1. CsCl-type TlI [Pm-3m], electrons: r2SCAN+SOC (remark: The undoped crystal's own electrons and holes change the coefficient by 10 μV/K or more up to 10¹⁸ per cm³ at 900 K, and the second set's often at heavier doping and lower temperature too. Those values hang on the gap, and on giving electrons and holes the same relaxation time. r2SCAN usually makes a gap too narrow. HSE06 gives these bands a gap of 1.26 eV) S (600 K, doping 1e+18 cm⁻³) -418 μV/K, S (600 K, doping 1e+19 cm⁻³) -227 μV/K, S (600 K, doping 1e+20 cm⁻³) -80 μV/K
2. KMg(NH)(NH2) [Pnma, #62], holes: r2SCAN+SOC S (600 K, doping 1e+18 cm⁻³) 726 μV/K, S (600 K, doping 1e+19 cm⁻³) 527 μV/K, S (600 K, doping 1e+20 cm⁻³) 328 μV/K, S (600 K, doping 1e+21 cm⁻³) 117 μV/K
3. ScAl2F9 [P-3m1, #164], holes: HSE06+SOC S (600 K, doping 1e+18 cm⁻³) 858 μV/K, S (600 K, doping 1e+19 cm⁻³) 660 μV/K, S (600 K, doping 1e+20 cm⁻³) 461 μV/K, S (600 K, doping 1e+21 cm⁻³) 262 μV/K
4. Sr7Sn(BO3)6 [R-3, #148], holes: HSE06+SOC (remark: The holes are so heavy that they may hop rather than move in bands, which the calculation assumes) S (600 K, doping 1e+18 cm⁻³) 838 μV/K, S (600 K, doping 1e+19 cm⁻³) 640 μV/K, S (600 K, doping 1e+20 cm⁻³) 442 μV/K, S (600 K, doping 1e+21 cm⁻³) 244 μV/K
5. Li2O2 (lithium peroxide) [Immm, #71], holes: HSE06+SOC S (600 K, doping 1e+18 cm⁻³) 708 μV/K, S (600 K, doping 1e+19 cm⁻³) 510 μV/K, S (600 K, doping 1e+20 cm⁻³) 316 μV/K, S (600 K, doping 1e+21 cm⁻³) 148 μV/K
6. CdGa4As4Se [R3m, #160], conduction electrons: r2SCAN+SOC S (600 K, doping 1e+18 cm⁻³) -220 μV/K, S (600 K, doping 1e+19 cm⁻³) -86 μV/K
7. ordered Sr0.8Ca0.2O [I4/m, #87], conduction electrons: r2SCAN+SOC S (600 K, doping 1e+18 cm⁻³) -611 μV/K, S (600 K, doping 1e+19 cm⁻³) -414 μV/K, S (600 K, doping 1e+20 cm⁻³) -222 μV/K, S (600 K, doping 1e+21 cm⁻³) -68 μV/K
8. C6H8BKN4 [Cmc21, #36], holes: HSE06+SOC (remark: The holes are so heavy that they may hop rather than move in bands, which the calculation assumes) S (600 K, doping 1e+18 cm⁻³) 840 μV/K, S (600 K, doping 1e+19 cm⁻³) 641 μV/K, S (600 K, doping 1e+20 cm⁻³) 443 μV/K, S (600 K, doping 1e+21 cm⁻³) 246 μV/K
9. AlVO4 [C2/m], electrons: HSE06+SOC S (600 K, doping 1e+18 cm⁻³) -863 μV/K, S (600 K, doping 1e+19 cm⁻³) -664 μV/K, S (600 K, doping 1e+20 cm⁻³) -466 μV/K, S (600 K, doping 1e+21 cm⁻³) -267 μV/K
10. L21 Ru2VGa, conduction electrons: r2SCAN+SOC (remark: The undoped crystal's own electrons and holes change the coefficient by 10 μV/K or more up to 10²¹ per cm³ at 300 K, up to 10²¹ at 600 K and up to 10²¹ at 900 K, and the second set's often at heavier doping and lower temperature too. Those values, of which some even have their sign reversed, hang on the overlap, and on giving electrons and holes the same relaxation time. HSE06 gives these bands no gap) S (600 K, doping 1e+18 cm⁻³) 2 μV/K, S (600 K, doping 1e+19 cm⁻³) 2 μV/K, S (600 K, doping 1e+20 cm⁻³) 1 μV/K, S (600 K, doping 1e+21 cm⁻³) -4 μV/K
11. Y2AgF7 [R-3m, #166], holes: HSE06+SOC (remark: The holes are so heavy that they may hop rather than move in bands, which the calculation assumes) S (600 K, doping 1e+18 cm⁻³) 796 μV/K, S (600 K, doping 1e+19 cm⁻³) 598 μV/K, S (600 K, doping 1e+20 cm⁻³) 400 μV/K, S (600 K, doping 1e+21 cm⁻³) 212 μV/K
12. CaMg3O4 [Pmmm, #47], holes: r2SCAN+SOC S (600 K, doping 1e+18 cm⁻³) 751 μV/K, S (600 K, doping 1e+19 cm⁻³) 553 μV/K, S (600 K, doping 1e+20 cm⁻³) 358 μV/K, S (600 K, doping 1e+21 cm⁻³) 184 μV/K
13. NaTlO2 [R-3m], holes: r2SCAN+SOC (remark: The undoped crystal's own electrons and holes change the coefficient by 10 μV/K or more up to 10¹⁹ per cm³ at 900 K, and the second set's often at heavier doping and lower temperature too. Those values hang on the gap, and on giving electrons and holes the same relaxation time. r2SCAN usually makes a gap too narrow. HSE06 gives these bands a gap of 1.80 eV) S (600 K, doping 1e+18 cm⁻³) 848 μV/K, S (600 K, doping 1e+19 cm⁻³) 650 μV/K, S (600 K, doping 1e+20 cm⁻³) 455 μV/K, S (600 K, doping 1e+21 cm⁻³) 274 μV/K
14. ZnAl2O4 spinel [Fd-3m], holes: r2SCAN+SOC S (600 K, doping 1e+18 cm⁻³) 804 μV/K, S (600 K, doping 1e+19 cm⁻³) 606 μV/K, S (600 K, doping 1e+20 cm⁻³) 408 μV/K, S (600 K, doping 1e+21 cm⁻³) 213 μV/K
15. AsSe2 [C2/m], electrons: r2SCAN+SOC (remark: The undoped crystal's own electrons and holes change the coefficient by 10 μV/K or more up to 10¹⁹ per cm³ at 900 K, and the second set's often at heavier doping and lower temperature too. Those values hang on the gap, and on giving electrons and holes the same relaxation time. r2SCAN usually makes a gap too narrow. HSE06 gives these bands a gap of 1.06 eV) S (600 K, doping 1e+18 cm⁻³) -605 μV/K, S (600 K, doping 1e+19 cm⁻³) -416 μV/K, S (600 K, doping 1e+20 cm⁻³) -227 μV/K, S (600 K, doping 1e+21 cm⁻³) -74 μV/K
16. Rh2WO6 [P42/mnm, #136], holes: HSE06+SOC S (600 K, doping 1e+18 cm⁻³) 789 μV/K, S (600 K, doping 1e+19 cm⁻³) 591 μV/K, S (600 K, doping 1e+20 cm⁻³) 393 μV/K, S (600 K, doping 1e+21 cm⁻³) 198 μV/K
17. B32 lithium aluminide, conduction electrons: HSE06+SOC S (600 K, doping 1e+18 cm⁻³) -20 μV/K, S (600 K, doping 1e+19 cm⁻³) -20 μV/K, S (600 K, doping 1e+20 cm⁻³) -25 μV/K, S (600 K, doping 1e+21 cm⁻³) -50 μV/K
18. Ga2Se5 [I4/m, #87], conduction electrons: r2SCAN+SOC S (600 K, doping 1e+18 cm⁻³) -658 μV/K, S (600 K, doping 1e+19 cm⁻³) -461 μV/K, S (600 K, doping 1e+20 cm⁻³) -270 μV/K, S (600 K, doping 1e+21 cm⁻³) -106 μV/K
19. TbIr3B2 [P6/mmm, #191], conduction electrons: hybrid DFT (HSE06) S (600 K, doping 1e+18 cm⁻³) -10 μV/K, S (600 K, doping 1e+19 cm⁻³) -10 μV/K, S (600 K, doping 1e+20 cm⁻³) -10 μV/K, S (600 K, doping 1e+21 cm⁻³) -10 μV/K
20. Nb2O5 (niobium pentoxide) [C2, #5], holes: HSE06+SOC S (600 K, doping 1e+18 cm⁻³) 654 μV/K, S (600 K, doping 1e+19 cm⁻³) 457 μV/K, S (600 K, doping 1e+20 cm⁻³) 264 μV/K, S (600 K, doping 1e+21 cm⁻³) 114 μV/K
21. HIO3 [P212121], holes: HSE06+SOC S (600 K, doping 1e+18 cm⁻³) 731 μV/K, S (600 K, doping 1e+19 cm⁻³) 533 μV/K, S (600 K, doping 1e+20 cm⁻³) 338 μV/K, S (600 K, doping 1e+21 cm⁻³) 157 μV/K
22. triclinic hilgardite (Ca2B5O9Cl·H2O) [P1, #1], holes: HSE06+SOC S (600 K, doping 1e+18 cm⁻³) 776 μV/K, S (600 K, doping 1e+19 cm⁻³) 577 μV/K, S (600 K, doping 1e+20 cm⁻³) 378 μV/K, S (600 K, doping 1e+21 cm⁻³) 176 μV/K
23. w-boron arsenide, conduction electrons: r2SCAN+SOC S (600 K, doping 1e+18 cm⁻³) -632 μV/K, S (600 K, doping 1e+19 cm⁻³) -435 μV/K, S (600 K, doping 1e+20 cm⁻³) -247 μV/K, S (600 K, doping 1e+21 cm⁻³) -114 μV/K
24. Ca3Mg2Cu2As4 [P-3m1], holes: r2SCAN+SOC (remark: The undoped crystal's own electrons and holes change the coefficient by 10 μV/K or more up to 10¹⁸ per cm³ at 600 K and up to 10¹⁹ at 900 K, and the second set's often at heavier doping and lower temperature too. Those values hang on the gap, and on giving electrons and holes the same relaxation time. r2SCAN usually makes a gap too narrow. HSE06 gives these bands a gap of 0.87 eV) S (600 K, doping 1e+18 cm⁻³) 418 μV/K, S (600 K, doping 1e+19 cm⁻³) 305 μV/K, S (600 K, doping 1e+20 cm⁻³) 124 μV/K